compound	Sommerfeld coefficient (measured) [mJ/(mol K²)]
SmPt2Si2 (in antiferromagnetic phase I)	350
La7Ni3 (P63mc, Th7Fe3 type)	44
ThNiSn (semiconductor; attributed to impurities or crystal imperfection)	0.9
NbNi2Al (Fm-3m, Heusler)	10.948
YbCo2Zn20 (heavy fermion, very low temperature value)	7999
TiBe2 (Fd-3m, cubic Laves phase, fit with spin-fluctuation T^2 lnT term)	51.09
PrOs4As12 (Im-3, filled skutterudite, approximate, heavy fermion)	1003
Rh0.95Ru0.05	4.874
Cr (Im-3m, bcc)	1.55
ZrV2	49.5
Mg	1.26
Zn (P63/mmc, hcp)	0.644
Zr	2.9
CeRhIn5 (normal state, extrapolated to 0 K)	59.99
MgB2	2.601
URhSb (F-43m, MgAgAs type, low-temperature C/T, lowest T or extrapolated to 0 K)	2.1
CeSi (Pnma, FeB type, low-temperature value, magnetically ordered state)	22
CeIrSi3 (BaNiSn3 type)	120
CeNiGe2	220
LiC12	5.27
CePt2In7 (I4/mmm, heavy fermion, low-temperature value)	450
Nb0.058Mo0.346Re0.139Ru0.380Rh0.077 (hcp)	3.7
Au	0.725
YBa2Cu3O6.89 (normal state, optimally doped, average of several reports)	16
Zr0.55Al0.10Ni0.05Cu0.30 (amorphous, cast rod, includes glassy linear term)	3.55
AuIn2	3.15
Sc0.757In0.243 (P63/mmc, D0_19, total, including spin-fluctuation enhancement)	22.3
CeCoIn5 (P4/mmm, HoCoGa5 type, C/T at Tsc, non-Fermi liquid, rises on cooling, 2.3 K)	380.1
TiC0.5	2.81
Ni	7.23
Pd	9.9
Cd (P63/mmc, hcp)	0.687